Compound; Space group; Theory; Result
rhombohedral BiAlO3; R3c, no. 161; MACE-MPA-0 (machine-learned potential); volume of the conventional unit cell (hexagonal axes, Z = 6) 348.5 Å³
Co8NiPt2; Cm, no. 8; PET-OMat-S (machine-learned potential); volume of the conventional unit cell (Z = 2) 259.7 Å³
ordered PdAl0.5Ga0.5Te4; P-1, no. 2; PET-OMat-S (machine-learned potential); volume of the conventional unit cell (12 atoms) 315.2 Å³
TaNb5W4Mo2; I4mm, no. 107; MACE-MPA-0 (machine-learned potential); volume of the conventional unit cell (24 atoms) 408.3 Å³
SrAlZn2Ga; Imm2, no. 44; PET-OMAD-S (machine-learned potential); volume of the conventional unit cell (10 atoms) 197.2 Å³
PbSnO2; P4mm; PBE+D3(BJ); "volume of the conventional unit cell 74.61 Å³; number of atoms in the cell 4; volume per atom 18.65 Å³"
Cs2NiPdCoS4; C2/m; PBEsol; "volume of the conventional unit cell 437.5 Å³; number of atoms in the cell 18"
Pb3Zn2Te5; I-4m2, no. 119; HSE06; "volume of the conventional unit cell 784.5 Å³; number of formula units Z 2"
CuCo2Sn; P4/mmm, no. 123; vdW-DF2; volume of the conventional unit cell (4 atoms) 57.83 Å³
ordered Mg0.4Cd0.6S0.8Se0.2; Imm2, no. 44; PET-OMat-S (machine-learned potential); volume of the conventional unit cell (20 atoms) 512.2 Å³
Sc2ZrCu3; P4/mmm, no. 123; r²SCAN+SOC; "volume of the conventional unit cell 102.3 Å³; number of formula units Z 1"
Rb4Ag2BiSb; Amm2, no. 38; r²SCAN+rVV10; "volume of the conventional unit cell 602.2 Å³; number of atoms in the cell 16; volume per atom 37.64 Å³"
hexagonal Gd2O2S; P-3m1, no. 164; r2SCAN; "volume of the conventional unit cell 85.80 Å³; number of atoms in the cell 5; volume per atom 17.16 Å³"
CaIn2Ge2; P-3m1, no. 164; OFR2; "volume of the conventional unit cell 122.9 Å³; number of formula units Z 1"
Hf3ZrSe6; R-3; r2SCAN; "volume of the conventional unit cell (hexagonal axes) 696.4 Å³; number of atoms in the cell 30"
BaTa6O16; Amm2, no. 38; r2SCAN; "volume of the conventional unit cell 603.5 Å³; number of formula units Z 2"